DFT results

r2SCAN meta-GGA gives the (401̄) surface plane of monoclinic Bi₃S₄Cl (C2/m) a surface energy of 0.12 J/m².

r2SCAN+rVV10 gives triclinic NH₄NiWSe₄ (P1) a distance to the next valence band of its spin of 0.32 eV.

r2SCAN meta-GGA predicts that diffusion of the La_Ga-V_Ga complex in GaP (charge state -3) (remark: The r2SCAN search in 216 sites also met a path whose top is at only about 2.2 eV) has a migration barrier (in all three dimensions) of 2.84 eV.

r2SCAN + spin-orbit coupling predicts that tetragonal Sc₂CoNiC (P4/mmm) has an orbital moments (spins along c, Co) of 0.044 μB, an orbital moments (spins along c, Ni) of 0.058 μB and an orbital moments (spins along a, Ni) of 0.037 μB.

r2SCAN+U gives cubic Cu₃Ge₂Os₂O₁₂ (Pn3̄) a net moment of 0.16 μB per atom.

r2SCAN's bands with HSE06's correction to the gap (with spin-orbit coupling) predicts that tetragonal In₂TeSe₄ (I4/m) (temperature: 300, doping: 20) has a theoretical band gap with spin-orbit coupling, negative for an overlap of 2.05 eV.

r2SCAN+rVV10 predicts that orthorhombic Ba₂ScGaS₅ (Cmc2₁) has an electrons per atom (filled shells, S 3p) of 5.0 and a band centre from the valence band top (filled shells, S 3p) of -1.62 eV.

DFT (PBEsol) predicts that monoclinic HfTa₃C₂ (C2/m) has a density of states within about 0.4 eV of the Fermi level of 0.512 states/eV per atom.

r2SCAN with HSE06 band edges gives a vacancy on the scandium sublattice (VSc) in triclinic Sc₂S₃ (P1̄) (Wyckoff position 2i (0.33, 0.75, 0.75), at the chemical potential limit that most favours the defect) (remark: further charges may be stable) a formation energy with Fermi level at valence band top (charge +1) of 2.35 eV, a formation energy with Fermi level at valence band top (charge -1) of 3.49 eV and a formation energy with Fermi level at valence band top (charge -3) of 4.64 eV.

r2SCAN meta-GGA predicts that Ni2RhIr2 (P-3m1) has a resistivity times mean free path along worst axis of 9.06 ×10⁻¹⁶ Ω m² and a spin polarisation of current of 16 %.

r2SCAN meta-GGA gives orthorhombic ZrTiN (Pmmn) a mean phonon frequency (Zr) of 159 cm-1, a mean phonon frequency (Ti) of 272 cm-1 and a mean phonon frequency (N) of 512 cm-1.

PET-OMat-S (machine-learned potential) predicts that cubic W₇Ni (Im3̄m) has an energy of formation of 0.12 eV per atom.

r2SCAN meta-GGA predicts that tetragonal CoNiAl₂ (P4/mmm) has a resistivity times mean free path along worst axis of 11.9 ×10⁻¹⁶ Ω m² and a spin polarisation of current of 44 %.

HSE06 hybrid DFT gives selenium-site fluorine (FSe) in hexagonal La₃ZnGaSe₇ (P6₃) (6c site (0.09, 0.57, 0.73)) a transition level above valence band (+1/-1) of 1.64 eV and a transition level below conduction band (+1/-1) of 0.81 eV.

r2SCAN with HSE06's shift gives amorphous Al60La34Ta6 oxide (remark: a learned potential made the glass) a theoretical Tauc gap of 5.717 eV and a refractive index at 633 nm of 1.847.

r2SCAN+SOC predicts that rhombohedral Zr₂TaMoC₄ (R3m) (remark: doubtful: it includes the strain energy of another functional's geometry) has an energy of formation of -0.70 eV per atom.